Computed values

According to r2SCAN+rVV10, ZnIn2Cl4 (C2/m) has a crystallographic density D_x of 4.119 g/cm^3, a mean distance to the closest neighbouring atom of 2.576 Å, an a of 12.40 Å, a unit-cell parameter b of 3.687 Å, a c-axis length of 8.008 Å and a β angle of the conventional unit cell of 105.9 deg.
According to optPBE-vdW, FeB2 (Pmmn) has a formation energy from the elements of -0.24 eV/atom.
At the r²SCAN level, Mg2CuN (Cmcm) shows a magnitude of the N quadrupole coupling constant of 1.29 MHz and a highest N NQR frequency of 1.10 MHz.
At the r²SCAN level, MoZnAl2 (I4/mmm) shows a formation energy from the elements of -0.30 eV/atom.
According to r²SCAN, FeSi3 (No. 64) (remark: the magnetic order is undecided) has a largest site-resolved magnetic moment of 1.21 Bohr magnetons, a spontaneous magnetization of 0.00 T, an absolute spin polarisation at the Fermi level of 0.00 % and a magnetic energy difference ΔE = E_other − E_FM (lowest-energy other order) of -3 meV per magnetic atom.
At the r²SCAN level, VMo2Cr (No. 67) shows a crystallographic density D_x of 8.48 g/cm^3, an E_hull (compound itself excluded from the hull) of 23 meV atom⁻¹, a cohesive energy of 4.93 eV/atom and an electronic DOS g(E_F) of 0.42 per eV per atom.
At the HSE level, AgOs(PO4)2 (C2/m) shows a theoretical bandgap energy of 1.60 eV.
According to r2SCAN with HSE06 band edges, S on O's site in Ga2O3 (Pbcn) (site 8d at 0.15 0.39 0.4) (remark: further charges may be stable) has a transition level ε(+4/+2) measured from the VBM of 1.47 eV, a transition level ε(+4/+2) measured down from the CBM of 2.82 eV, a transition level ε(+2/0) measured from the VBM of 1.82 eV and a transition level ε(+2/0) measured down from the CBM of 2.48 eV.
According to r2SCAN+rVV10, VS3 (No. 11) has an E_exf per unit area of 22.1 meV Å⁻².
According to r²SCAN, La2Rh5Cu5 (No. 47) has a La 5d orbital occupancy per atom of 2.2, a centroid of the occupied La 5d PDOS (E_F = 0) of -2.76 eV, a La 4f orbital occupancy per atom of 0.2, a centroid of the occupied La 4f PDOS (E_F = 0) of -1.79 eV, a Rh 4d orbital occupancy per atom of 8.4 and a centroid of the occupied Rh 4d PDOS (E_F = 0) of -2.29 eV.
According to r²SCAN, scandium carbodiimide (No. 12) has a bulk elastic modulus of 126 GPa.
At the HSE level, Pt3Rh3Al2 (Pmmm) shows an average volume per atom of 14.0 Å^3/atom.